Computed values

According to r²SCAN+rVV10, a film of lanthanum aluminate (112̄0) (R3̄c) (distorted by relaxation) on ruthenium aluminide (110) (Pm3̄m) (remark: this method missed its lab check) has a static permittivity of the film's bulk crystal along the normal of 24.9 and an electronic permittivity of the film's bulk crystal along the normal of 4.45.